Calculated properties

MnNi2Ga3 [P4/mmm, tetragonal], (110) facet, 7.7 Å film by HSE => spin polarisation near the Fermi level -10.57 %, largest spin moment on one atom 4.256 μB